First-principles data

| crystal | space group | functional | remark | result |
|---|---|---|---|---|
| chalcopyrite BeGeAs₂ | - | Boltzmann equation in r2SCAN | - | κ_L,max/κ_L,min at room temperature (r2SCAN, BTE) 1.03; smallest principal value of the lattice thermal conductivity tensor at room temperature from the Boltzmann transport equation with r²SCAN 45.17 W m-1 K-1; mean fractional phonon linewidth ⟨Γ/ω⟩ at room temperature from r²SCAN 0.2 %; direction-averaged lattice contribution to the thermal conductivity at room temperature from Boltzmann transport theory at the r2SCAN level 46.10 W m-1 K-1 |
| CuIn₂AsS₂ | I4̄m2, #119 | Boltzmann equation in r2SCAN | without scattering by electrons | κ_L,max/κ_L,min at room temperature (r2SCAN, BTE) 1.42; smallest principal value of the lattice thermal conductivity tensor at room temperature from the Boltzmann transport equation with r²SCAN 4.77 W m-1 K-1; direction-averaged lattice contribution to the thermal conductivity at room temperature from Boltzmann transport theory at the r2SCAN level 6.10 W m-1 K-1 |
| FeSi-type OsSi | - | Boltzmann equation in r2SCAN | - | κ_L,max/κ_L,min at room temperature (r2SCAN, BTE) 1.00; smallest principal value of the lattice thermal conductivity tensor at room temperature from the Boltzmann transport equation with r²SCAN 18.04 W m-1 K-1; mean fractional phonon linewidth ⟨Γ/ω⟩ at room temperature from r²SCAN 0.5 %; direction-averaged lattice contribution to the thermal conductivity at room temperature from Boltzmann transport theory at the r2SCAN level 18.04 W m-1 K-1 |
| MgCdZn₂Se₄ | I4̄2m, #121 | Boltzmann equation in r2SCAN | - | κ_L,max/κ_L,min at room temperature (r2SCAN, BTE) 1.09; smallest principal value of the lattice thermal conductivity tensor at room temperature from the Boltzmann transport equation with r²SCAN 6.98 W m-1 K-1; mean fractional phonon linewidth ⟨Γ/ω⟩ at room temperature from r²SCAN 1.0 %; direction-averaged lattice contribution to the thermal conductivity at room temperature from Boltzmann transport theory at the r2SCAN level 7.41 W m-1 K-1 |